monoclinic WO3 (P2_1/c, #14), Co substitutional on W (CoW) (site 1 of 2), 1 in 8 by r2SCAN → total spin moment m_s of the cell 3 Bohr magnetons, maximum local spin moment 1.223 Bohr magnetons